DFT results

r²SCAN+rVV10 gives GaSiAsSe in P63mc, #186 an elastic shear modulus of 23 GPa and a Young modulus of 56 GPa. Experimentally, NaClO3 (P213) has a shear modulus of 13.56 GPa (cubic, 298 K, Hill average of single-crystal constants, resonance), a Poisson's ratio of 0.277 (cubic, 298 K, Hill average of single-crystal constants, resonance), a density of 2.487 g/cm³ (cubic, 298 K) and a bulk modulus of 26 GPa (single crystal, 298 K, from single-crystal elastic constants). r²SCAN gives NaClO3 in P213 an elastic shear modulus of 15.7 GPa, a Young modulus of 40.1 GPa, a Poisson ratio of 0.28, a theoretical density of 2.53 g cm⁻³, a bulk modulus under hydrostatic loading of 30.6 GPa and an A^U of 0.31.